HgCdGeSe₄ (I4̄) by r²SCAN+rVV10 -> electron DOS effective mass 0.12 m₀, 300 K effective density of conduction-band states NC 1.1e+18 cm⁻³, spacing of the two lowest CBs 1.43 eV, hole effective mass 0.67 m₀, mdh* 1.7 m₀, effective DOS Nv (T = 300 K) 5.6e+19 cm⁻³
Rh₄CuAl₅ (P4/mmm) by BLYP -> DOS within ~0.2 eV of EF 0.279 states/eV per atom